Computed values

VTe₄ (P4/nbm), two-dimensional crystal, number of layers: 2 by r²SCAN → WF 5.0 eV